Computed values

compound	functional	remark	W_sep [J m⁻²]
P-6m2 MoP(10-10) on R-3 BaSnF6(10-10)	r2SCAN+rVV10	this method failed a lab check: work of separation	0.27